vdW-DF2 run on AlInGa2O4F4 (#38) finished: volume of the unit cell = 313.3 Å³, number of formula units Z = 2